DFT (r2SCAN) run on Pd2PtGa [Fmmm, No. 69] finished: formation energy relative to the convex hull = 8 meV/atom, cohesion energy = 4.67 eV/atom, density of states at the Fermi energy = 0.57 per eV per atom, γ_bare = 5.36 mJ/(mol K²), density = 13.35 g cm⁻³, energy of formation including the spin-orbit interaction = -0.479 eV/atom
PBEsol+DMFT run on RuRh2Zn [P4/mmm, No. 123] finished: Sommerfeld parameter γ = 6.760 mJ/(mol K²)